DFT results

Task: estimate the r2SCAN result for ordered TiTa<sub>0.5</sub>Nb<sub>1.5</sub> (Cmmm, orthorhombic) (on the lattice of Ti2TaMo3).
Answer: wavenumber of the lowest-lying optical phonon at the Brillouin zone centre (negative if imaginary) 75.40 cm-1

Task: estimate the r2SCAN result for Pt<sub>3</sub>Ni<sub>3</sub>Mn<sub>2</sub>(112) surface (Pmmm, orthorhombic) (Pt3Ni3Mn2 termination above Pt3Ni3Mn2).
Answer: E<sub>surf</sub> 1.9 J m-2

Task: estimate the HSE06 result for the V<sub>Hf</sub>-S<sub>O</sub> associate in monoclinic HfO<sub>2</sub> (P2<sub>1</sub>/c, monoclinic) (remark: S_O–v_Hf(0) can rearrange into a lower defect; S_O–v_Hf can rearrange into a lower defect; v_Hf(-4) may not be converged).
Answer: pairing energy (E<sub>F</sub> at midgap, positive if bound) 4.08 eV

Q: What does r2SCAN+rVV10 give for C<sub>6</sub>H<sub>8</sub>O<sub>6</sub>U (P-1, triclinic)?
A: The bulk elastic modulus is 19 GPa.

Q: What does HSE06 give for K<sub>i</sub> in K<sub>2</sub>OHBr (P2<sub>1</sub>/m, monoclinic)?
A: The donor level (+1/0) above E<sub>v</sub> is 4.99 eV and the donor level (+1/0) below E<sub>c</sub> is 0.18 eV.

Task: estimate the r2SCAN result for BiLaBa<sub>2</sub>O<sub>6</sub> (P2<sub>1</sub>/c, monoclinic).
Answer: calculated direct band gap deformation potential ∂E<sub>g</sub>,dir/∂ln V -6.78 eV and K 115 GPa

Task: estimate the r2SCAN+rVV10 result for U<sub>3</sub>LaCs<sub>4</sub>Se<sub>8</sub> (R-3m, rhombohedral).
Answer: La atomic magnetic moment μ(La) 0.04 Bohr magnetons

Q: What does r2SCAN+U+rVV10 give for MnBC5O5Cl2 (Fdd2)?
A: The c-axis hole mass m<sub>h</sub>,c is 34 m_0.

Task: estimate the r2SCAN result for Ru<sub>2</sub>LaCP (Cmcm, orthorhombic).
Answer: G-modulus 78.8 GPa, elastic modulus (E) 207 GPa, negative ratio of transverse to axial strain 0.31, density ρ 8.16 g cm⁻³, K 180 GPa and A^U 0.36

Q: What does r2SCAN+rVV10 give for Ag<sub>33</sub>Sr<sub>20</sub> (Immm, orthorhombic)?
A: The heat of formation is -0.2 eV atom⁻¹.

Q: What does r2SCAN give for IrRu (P-6m2, hexagonal)?
A: The imaginary part of the interband dielectric function at 0.5 eV is 99, the imaginary part of the interband dielectric function at 0.75 eV is 61, the imaginary part of the interband dielectric function at 1 eV is 47, the imaginary part of the interband dielectric function at 1.25 eV is 41, the imaginary part of the interband dielectric function at 1.5 eV is 44 and the imaginary part of the interband dielectric function at 2 eV is 45.

Task: estimate the r2SCAN+rVV10 result for ordered In<sub>0.25</sub>Ga<sub>0.75</sub>Sb (P-43m, cubic).
Answer: atomic volume 28 Å³ per atom